First-principles data

According to HSE06, YB3O6 (P-1, no. 2) (remark: relaxed again into space group Ibam) has a bulk modulus calculated with the HSE06 hybrid functional of 153 GPa, a G_HSE06 of 68 GPa and a modulus of elasticity (HSE06) of 179 GPa.

At the PBEsol level, the (321) surface of Nb-Ga compound Nb5Ga3 (I4/mcm, no. 140) shows a work function φ of 4.20 eV.

At the derived from the RPA on formation and cohesion (on r2SCAN's orbitals) level, LiScO2 (I41/amd) shows a random-phase approximation (RPA) formation energy E_f normalized per O atom of -6.55 eV.

At the r2SCAN+rVV10 level, lithium barium cerium selenide (Li2Ba2CeSe5) (C2/m, no. 12) shows a calculated band gap E_g of 0.87 eV.